Simulation summary

Ba₃Ca (space group Fm3̄m) (on the lattice of Ba3Sr) was studied in DFT (r2SCAN) (remark: doubtful), where its electron-phonon coupling constant λ equals 0.365 and its electrons' mean free path at 300 K equals 3.908 nm.